First-principles data

## hafnium iron palladium phosphide Hf2Fe7PdP4 [Pm, No. 6]
a learned potential, on a structure that the potential relaxed and DFT didn't results
equilibrium volume V_0 from ML force field relaxation only (no DFT relaxation): 12.58 Å3/atom
MLFF formation energy E_form of the MLFF-optimised structure without DFT re-optimisation: -0.615 eV per atom
machine-learned force field energy above the hull of competing phases (MLFF-optimised geometry, not optimised by DFT): 107 meV per atom

## iron beryllium boride Fe4BeB7 [P1, No. 1]
a learned potential, on a structure that the potential relaxed and DFT didn't results
equilibrium volume V_0 from ML force field relaxation only (no DFT relaxation): 7.31 Å3/atom
MLFF formation energy E_form of the MLFF-optimised structure without DFT re-optimisation: -0.144 eV per atom
machine-learned force field energy above the hull of competing phases (MLFF-optimised geometry, not optimised by DFT): 95 meV per atom

## Na3Mo3BiSbAs [P21/m, No. 11]
a learned potential, on a structure that the potential relaxed and DFT didn't results
equilibrium volume V_0 from ML force field relaxation only (no DFT relaxation): 22.59 Å3/atom
MLFF formation energy E_form of the MLFF-optimised structure without DFT re-optimisation: -0.223 eV per atom
machine-learned force field energy above the hull of competing phases (MLFF-optimised geometry, not optimised by DFT): 105 meV per atom

## YNiRuIrPdZn [P1, No. 1]
a learned potential, on a structure that the potential relaxed and DFT didn't results
equilibrium volume V_0 from ML force field relaxation only (no DFT relaxation): 15.60 Å3/atom
MLFF formation energy E_form of the MLFF-optimised structure without DFT re-optimisation: -0.299 eV per atom
machine-learned force field energy above the hull of competing phases (MLFF-optimised geometry, not optimised by DFT): 265 meV per atom

## CaB2C2 [Pbam, No. 55]
a learned potential, on a structure that the potential relaxed and DFT didn't results
equilibrium volume V_0 from ML force field relaxation only (no DFT relaxation): 10.82 Å3/atom
MLFF formation energy E_form of the MLFF-optimised structure without DFT re-optimisation: -0.330 eV per atom
machine-learned force field energy above the hull of competing phases (MLFF-optimised geometry, not optimised by DFT): 85 meV per atom

## gadolinium scandium tungsten oxide GdScWO6 [P21/c, No. 14]
a learned potential, on a structure that the potential relaxed and DFT didn't results
equilibrium volume V_0 from ML force field relaxation only (no DFT relaxation): 12.20 Å3/atom
MLFF formation energy E_form of the MLFF-optimised structure without DFT re-optimisation: -3.198 eV per atom
machine-learned force field energy above the hull of competing phases (MLFF-optimised geometry, not optimised by DFT): 56 meV per atom